Simulation summary

[r2SCAN] Ta₄ZnAlC₂ (P6̄m2): energy above hull (E_hull) = 62 meV per atom, cohesive energy (E_coh) = 7.02 eV atom⁻¹, total density of states (TDOS) at E_F = 0.37 per eV per atom, Sommerfeld constant without mass enhancement = 6.96 mJ/(mol K²), crystal density = 12.21 g/cc, DFT+SOC formation energy = -0.515 eV atom⁻¹
[r2SCAN] Sc₃Ag₂Al₇ (R3̄m): energy above hull (E_hull) = 25 meV per atom, cohesive energy (E_coh) = 3.98 eV atom⁻¹, total density of states (TDOS) at E_F = 0.39 per eV per atom, Sommerfeld constant without mass enhancement = 11.0 mJ/(mol K²), crystal density = 4.19 g/cc
[r2SCAN] BaNiSbH₂ (P6₃/mmc): energy above hull (E_hull) = 0.0 meV per atom, cohesive energy (E_coh) = 3.36 eV atom⁻¹, total density of states (TDOS) at E_F = 0.32 per eV per atom, Sommerfeld constant without mass enhancement = 3.80 mJ/(mol K²), crystal density = 6.17 g/cc, DFT+SOC formation energy = -0.580 eV atom⁻¹
[r2SCAN] Li₅Mg₂Ag₅ (C2/m): energy above hull (E_hull) = 20 meV per atom, cohesive energy (E_coh) = 2.30 eV atom⁻¹, total density of states (TDOS) at E_F = 0.29 per eV per atom, Sommerfeld constant without mass enhancement = 8.3 mJ/(mol K²), crystal density = 5.11 g/cc
[r2SCAN] CaPd₆Au₆ (Immm): energy above hull (E_hull) = 41 meV per atom, cohesive energy (E_coh) = 3.88 eV atom⁻¹, total density of states (TDOS) at E_F = 0.47 per eV per atom, Sommerfeld constant without mass enhancement = 14.3 mJ/(mol K²), crystal density = 13.5 g/cc, DFT+SOC formation energy = -0.246 eV atom⁻¹
[r2SCAN] SrAu (P2₁/m): energy above hull (E_hull) = 0.0 meV per atom, cohesive energy (E_coh) = 3.43 eV atom⁻¹, total density of states (TDOS) at E_F = 0.49 per eV per atom, Sommerfeld constant without mass enhancement = 2.32 mJ/(mol K²), crystal density = 8.03 g/cc, DFT+SOC formation energy = -0.818 eV atom⁻¹
[r2SCAN] Fe₃Ni₃Pd₂ (Pmmm): energy above hull (E_hull) = 39 meV per atom, cohesive energy (E_coh) = 4.61 eV atom⁻¹, total density of states (TDOS) at E_F = 0.55 per eV per atom, Sommerfeld constant without mass enhancement = 10.32 mJ/(mol K²), crystal density = 9.39 g/cc
[r2SCAN] La2Ni8RhAl (Cmmm): energy above hull (E_hull) = 51 meV per atom, cohesive energy (E_coh) = 4.86 eV atom⁻¹, total density of states (TDOS) at E_F = 0.70 per eV per atom, Sommerfeld constant without mass enhancement = 19.9 mJ/(mol K²), crystal density = 8.27 g/cc
[r2SCAN] Dy₂Rh₃Sn₅ (Cmc2₁) (remark: 4f levels left out): energy above hull (E_hull) = 0.0 meV per atom, total density of states (TDOS) at E_F = 0.39 per eV per atom, Sommerfeld constant without mass enhancement = 9.3 mJ/(mol K²), crystal density = 9.74 g/cc, DFT+SOC formation energy = -0.755 eV atom⁻¹
[r2SCAN] Y₆In₅Ga (Cmmm): energy above hull (E_hull) = 44 meV per atom, cohesive energy (E_coh) = 3.90 eV atom⁻¹, total density of states (TDOS) at E_F = 0.48 per eV per atom, Sommerfeld constant without mass enhancement = 13.6 mJ/(mol K²), crystal density = 6.30 g/cc
[r2SCAN] antiperovskite Co₃CuN: energy above hull (E_hull) = 51 meV per atom, cohesive energy (E_coh) = 4.52 eV atom⁻¹, total density of states (TDOS) at E_F = 0.34 per eV per atom, Sommerfeld constant without mass enhancement = 4.05 mJ/(mol K²), crystal density = 8.19 g/cc
[r2SCAN] Y₂FeCoGe₂C (Cm): energy above hull (E_hull) = 16 meV per atom, cohesive energy (E_coh) = 5.32 eV atom⁻¹, total density of states (TDOS) at E_F = 0.40 per eV per atom, Sommerfeld constant without mass enhancement = 6.65 mJ/(mol K²), crystal density = 6.56 g/cc
[r2SCAN] Co₃Zn (P4/mmm): energy above hull (E_hull) = 41 meV per atom, cohesive energy (E_coh) = 3.90 eV atom⁻¹, total density of states (TDOS) at E_F = 0.50 per eV per atom, Sommerfeld constant without mass enhancement = 4.72 mJ/(mol K²), crystal density = 8.79 g/cc
[r2SCAN] ordered MgIn₀.₅Ga₂.₅ (Pbam): energy above hull (E_hull) = 92 meV per atom, cohesive energy (E_coh) = 2.53 eV atom⁻¹, total density of states (TDOS) at E_F = 0.32 per eV per atom, Sommerfeld constant without mass enhancement = 3.04 mJ/(mol K²), crystal density = 5.61 g/cc
[r2SCAN] La₃Ag₃In (C2/m): energy above hull (E_hull) = 75 meV per atom, cohesive energy (E_coh) = 3.58 eV atom⁻¹, total density of states (TDOS) at E_F = 1.00 per eV per atom, Sommerfeld constant without mass enhancement = 16.52 mJ/(mol K²), crystal density = 7.21 g/cc
[r2SCAN] Na₃CuAs₃ (C2/m): energy above hull (E_hull) = 20 meV per atom, cohesive energy (E_coh) = 2.68 eV atom⁻¹, total density of states (TDOS) at E_F = 0.25 per eV per atom, Sommerfeld constant without mass enhancement = 4.06 mJ/(mol K²), crystal density = 4.09 g/cc